tetragonal rhodium zinc boride Rh2ZnB2 [I4/mmm]
functional: r²SCAN
unit cell volume: 108.6 Å³
number of formula units Z: 2

Ag3O [P-31m]
functional: r²SCAN-L
cell volume V (Z = 2): 124.5 Å³